First-principles data

Eliashberg theory (on r2SCAN's linear response, with PBEsol's spin-orbit correction) run on V7TaO in I-4m2, #119, spin-orbit: if heavy finished: ξ0 (clean limit, r2SCAN + any SOC correction) = 171 nm, r2SCAN Fermi-surface spread of the superconducting gap Δk, including any spin-orbit correction = 27 %, λ⟨ω²⟩ (r2SCAN, with any SOC correction) = 368 meV²
Eliashberg theory (on r2SCAN's linear response, with PBEsol's spin-orbit correction) run on YHf2N3 in I4/mmm, spin-orbit: if heavy finished: ξ0 (clean limit, r2SCAN + any SOC correction) = 120 nm, r2SCAN Fermi-surface spread of the superconducting gap Δk, including any spin-orbit correction = 32 %, λ⟨ω²⟩ (r2SCAN, with any SOC correction) = 942 meV²